Calculated properties

Compound & Symmetry & System & Functional & Result \\
\hline
ZrTaFe & Amm2 & - & DFT (r2SCAN) & resistivity times mean free path along worst axis 98.2 ×10⁻¹⁶ Ω m² \\
BaSn$_{2}$ & P$\bar{3}$m1, No. 164 & neutral missing Ba atom (v$_{\mathrm{Ba}}$), Ba-rich chemical potentials & DFT (r2SCAN) & unrelaxed formation energy 2.94 eV; change of net moment 0.0 μB \\